Computed values

YHOSe [P21/m]; SevenNet-l3i5+D3(BJ) (machine-learned potential); unit cell volume 133.5 Å³; number of atoms in the cell 8
Y<sub>2</sub>HgGe<sub>2</sub> [P4/mbm, no. 127]; r²SCAN; unit cell volume (10 atoms) 224.2 Å³; volume per atom 22.42 Å³
NbMo<sub>7</sub>N<sub>8</sub> [P3m1, no. 156]; GGA-PBE; unit cell volume (Z = 1) 163.5 Å³; volume per atom 10.22 Å³
Ti<sub>2</sub>TaVC<sub>4</sub> [P2/m, no. 10]; GGA-PBEsol; unit cell volume 79.15 Å³; number of formula units Z 1
Pt<sub>2</sub>In<sub>3</sub> [P6<sub>3</sub>/mmc, no. 194]; r²SCAN; unit cell volume 214.6 Å³; number of atoms in the cell 10
Ta<sub>8</sub>AlGaGe<sub>2</sub> [P422, no. 89]; MS-B86bl; unit cell volume 200.1 Å³; number of atoms in the cell 12
PNbS<sub>4</sub> [I-4, no. 82]; GGA-PBEsol; unit cell volume 295.3 Å³; number of atoms in the cell 12
Ir2CoNiRh2Al8 [Imm2]; GGA-PBEsol; unit cell volume (28 atoms) 395.3 Å³
SnPbSeTe [Pmc2<sub>1</sub>, no. 26]; r2SCAN+rVV10; unit cell volume 243.4 Å³; number of formula units Z 2
NbB<sub>4</sub> [C2/m, no. 12]; r²SCAN; unit cell volume 91.17 Å³; number of formula units Z 2; volume per atom 9.117 Å³
double perovskite Mn<sub>2</sub>FeReO<sub>6</sub>; r2SCAN+U; unit cell volume (20 atoms) 215.6 Å³
PtIn<sub>2</sub> [Fm-3m, no. 225]; DFT-LDA; unit cell volume (Z = 4) 249.8 Å³; volume per atom 20.82 Å³
LuInSe<sub>2</sub> [R-3m, no. 166]; r²SCAN; unit cell volume (hexagonal axes) 330.8 Å³; number of formula units Z 3; volume per atom 27.57 Å³
NbTa<sub>2</sub>C<sub>2</sub>Si [P-3m1, no. 164]; GGA-PBEsol; unit cell volume (Z = 1) 77.25 Å³
In<sub>4</sub>NP<sub>2</sub>As [C2, no. 5]; GFN1-xTB (tight binding); unit cell volume 766.1 Å³; number of formula units Z 4; volume per atom 23.94 Å³
ScPb<sub>2</sub>TaO<sub>6</sub> [P4/mbm, no. 127]; GGA-PBEsol; unit cell volume (Z = 2) 265.0 Å³; volume per atom 13.25 Å³
YAlGe [Cmcm]; DFT-LDA; unit cell volume (12 atoms) 230.5 Å³
Nb<sub>2</sub>VGa<sub>2</sub> [P4/mbm, no. 127]; r2SCAN+rVV10; unit cell volume 158.9 Å³; number of atoms in the cell 10
TiGaO<sub>3</sub> [R3c, no. 161]; GGA-PBEsol; unit cell volume (hexagonal axes) 306.2 Å³; number of atoms in the cell 30
anatase TiO<sub>2</sub>; r2SCAN+rVV10; unit cell volume (12 atoms) 136.7 Å³; volume per atom 11.39 Å³
HfPd<sub>2</sub>Al [P4/mmm, no. 123]; LAK; unit cell volume 66.71 Å³; number of atoms in the cell 4
Sr2Pt2Al [P21/c]; r²SCAN; unit cell volume (20 atoms) 477.8 Å³
Y<sub>2</sub>RhGa<sub>8</sub> [P4/mmm, no. 123]; r²SCAN; unit cell volume (Z = 1) 202.1 Å³
vacancy-ordered double perovskite Cs2ZrBr6 [Fm-3m]; r2SCAN+rVV10; unit cell volume 1255 Å³; number of atoms in the cell 36